Calculated properties

* monoclinic F4 Rb1 Tc1 [C2/c, no. 15]: r2SCAN+rVV10 unit-cell volume (Z = 4) 397.2 Å³
* trigonal VBr2 (vanadium(II) bromide) [P-3m1, no. 164]: PBE+D3(BJ) (remark: not the ground state) unit-cell volume 74.57 Å³, number of formula units Z 1